formula  space group  system  theory  frequency at 50% cumulative lattice thermal conductivity for 100 nm grains [cm^-1]  frequency at 90% cumulative lattice thermal conductivity for 100 nm grains [cm^-1]
monoclinic ScSe2  C2/m  T/K = 300  r²SCAN  68  165
monoclinic Ni3PtO2(BO3)2  C2/m  T/K = 300  r²SCAN+U  117  223
BaIn2Te4  P4/nbm  at 300 K  r²SCAN+rVV10  33  117
monoclinic AlRuO4  P21/c  T/K = 300  r²SCAN  144  335
PtSnSe4  P2/m  at 600 K  r²SCAN+rVV10  65  116
Zr2RuPtBi2  I-42d  at 600 K  r²SCAN  54  104
monoclinic zinc selenite (ZnSeO3)  P21/c  T/K = 600  r²SCAN  48  267
rhombohedral KIn(CO3)2  R-3  T/K = 300  r²SCAN  65  147
monoclinic ordered Mg0.5Cd0.5O  Cm  T/K = 600  r²SCAN  76  254
monoclinic Sr2PdIrO6  C2/m  T/K = 300  r²SCAN  68  184
tetragonal Ba2CuSi2O7  P-421m  T/K = 300  r²SCAN  49  246
tetragonal SmBi2O4Br  P4/mmm  T/K = 600  r²SCAN  62  324